Calculated properties

r²SCAN gives In2GeF6 (Fm-3m, no. 225) an energy separation between the two highest valence bands of 0.00 eV.

r²SCAN gives Li2ThSnS4 (P2/m, no. 10) an energy separation between the two highest valence bands of 1.44 eV.

r2SCAN+rVV10 gives RbLiHgS2 (I-4m2, no. 119) an energy separation between the two highest valence bands of 0.06 eV.

r²SCAN predicts that CaPdO3 (R-3) has an energy separation between the two highest valence bands of 0.09 eV.

r2SCAN+rVV10 predicts that gamma-zinc(II) chloride has an energy separation between the two highest valence bands of 0.00 eV.

r²SCAN gives YSbO4 (P21/c, no. 14) an energy separation between the two highest valence bands of 0.00 eV.

r²SCAN gives KGaSi3O8 feldspar (P-1, no. 2) an energy separation between the two highest valence bands of 0.00 eV.

r2SCAN+rVV10 gives hexagonal lanthanum trichloride (P63/m, no. 176) an energy separation between the two highest valence bands of 0.00 eV.

r2SCAN+rVV10 predicts that Zn3AsICl2 (Pm, no. 6) has an energy separation between the two highest valence bands of 0.74 eV.

r²SCAN gives BaHgPdF6 (C2, no. 5) an energy separation between the two highest valence bands of 0.20 eV.

r2SCAN+rVV10 gives SrLaAgS3 (Cmcm) an energy separation between the two highest valence bands of 0.00 eV.

r2SCAN+rVV10 predicts that GeOF2 (C2/m) has an energy separation between the two highest valence bands of 0.05 eV.